Simulation summary

trigonal tristrontium dibismuthide (P-3m1) / DFT (r2SCAN) / cell volume V 204.6 Å³ / number of atoms in the cell 5
Cs2ZnCl3F2 (Amm2) / DFT (r2SCAN) / volume of the unit cell (Z = 2) 437.4 Å³